DFT results

Q: What does r2SCAN+rVV10 give for Ag3In2(PO4)3 in C2/c, no. 15?
A: The unit cell volume is 970.4 Å³ and the number of formula units Z is 4.

Task: estimate the PET-OMat-S (machine-learned potential) result for YSc2Al in P4mm.
Answer: volume of the conventional unit cell 97.02 Å³ and number of formula units Z 1

Task: estimate the r2SCAN+D3(BJ) result for carbon dioxide in Pbcn, no. 60 (remark: doubtful).
Answer: volume of the conventional unit cell (12 atoms) 171.2 Å³ and volume per atom 14.27 Å³

Q: What does r2SCAN give for Zr2Ti2PbGa in I4mm, no. 107?
A: The volume of the conventional unit cell (Z = 2) is 243.3 Å³.

Q: What does MACE-MPA-0 (machine-learned potential) give for La2Pd4P3 in I-4m2, no. 119?
A: The volume of the conventional unit cell (Z = 2) is 343.8 Å³.

Q: What does MACE-MPA-0 (machine-learned potential) give for MgTiCdGa in Pmmm, no. 47?
A: The cell volume is 71.98 Å³ and the number of atoms in the cell is 4.

Task: estimate the r2SCAN+rVV10 result for FrBiPo2 in R-3m, no. 166.
Answer: volume of the unit cell (hexagonal axes, Z = 3) 527.8 Å³

Q: What does MACE-MPA-0 (machine-learned potential) give for IrRu in Pm-3m?
A: The cell volume V is 29.84 Å³ and the number of formula units Z is 1.

Q: What does Stillinger-Weber (force field) give for HgZnSe2 in Pmc21?
A: The volume of the unit cell is 202.6 Å³ and the number of formula units Z is 2.

Task: estimate the r2SCAN+rVV10 result for Sr8AuP5 in I-4, no. 82.
Answer: volume of the unit cell 794.9 Å³ and number of formula units Z 2

Q: What does r2SCAN give for AuPF6 in Fm-3m?
A: The unit cell volume is 564.2 Å³ and the number of atoms in the cell is 32.

Task: estimate the r2SCAN result for ScBe2B2C in I4/mmm, no. 139.
Answer: cell volume V 112.9 Å³ and number of atoms in the cell 12